Bi2In2SSeTe4 in Cm, monoclinic | r2SCAN+D3(BJ) | unit cell volume: 619.3 Å³ | number of formula units Z: 2
ScAsO3 in R3m | DFT-r2SCAN | cell volume V (hexagonal axes, Z = 3): 218.0 Å³ | volume per atom: 14.53 Å³
hafnium titanium sulfide Hf2TiS6 in P-31m, trigonal | r2SCAN+D4 | volume of the conventional unit cell (9 atoms): 195.4 Å³ | volume per atom: 21.71 Å³
Lu3AsSeS in Imm2 | r2SCAN+rVV10 | cell volume (12 atoms): 253.9 Å³ | volume per atom: 21.16 Å³
lead bismuth oxide PbBi2O4 in I4/mmm, tetragonal | r2SCAN+rVV10 | cell volume: 248.9 Å³ | number of atoms in the cell: 14 | volume per atom: 17.78 Å³
AgNdSeTe in R-3m, rhombohedral | MACE-MPA-0+D3(BJ) (machine-learned potential) | unit-cell volume (hexagonal axes): 668.9 Å³ | number of formula units Z: 6 | volume per atom: 27.87 Å³
V8Ni3Pd in C2/m | SevenNet-0 (machine-learned potential) | conventional cell volume (24 atoms): 314.9 Å³
intermetallic LuCoGa5 in P4/mmm, tetragonal | DFT-r2SCAN | volume of the conventional unit cell (Z = 1): 114.5 Å³
LiVO3 in R-3 | DFT-r2SCAN | conventional cell volume (hexagonal axes): 289.8 Å³ | number of formula units Z: 6
K2MgSnTe4 in I-42m | r2SCAN+rVV10 | unit cell volume (Z = 2): 541.1 Å³
intermetallic YScIr in Pnma, orthorhombic | DFT-PBEsol | conventional cell volume (12 atoms): 254.9 Å³
intermetallic Zr2NbBi in P4/mmm, tetragonal | DFT-r2SCAN | cell volume V: 87.81 Å³ | number of formula units Z: 1 | volume per atom: 21.95 Å³
hexagonal hafnium diboride | OFR2 | cell volume (3 atoms): 29.48 Å³
Pb2GeTe2F2 in P-4m2, tetragonal | DFT-PBEsol | cell volume: 175.2 Å³ | number of formula units Z: 1 | volume per atom: 25.03 Å³
copper cadmium selenide CuCdSe2 in R3m, rhombohedral | DFT-PBEsol | volume of the unit cell (hexagonal axes, 12 atoms): 282.8 Å³
ordered Cd0.6Zn0.4O in R-3m, rhombohedral | PET-MAD-S 1.6 (machine-learned potential) | conventional cell volume (hexagonal axes, 30 atoms): 349.1 Å³